Simulation summary

crystal & space group & theory & conventional cell volume (Z = 1) [Å³] \\
\hline
tetragonal intermetallic Mn$_{14}$FeCo & P4/mmm, no. 123 & DFT (PBEsol) & 164.3 \\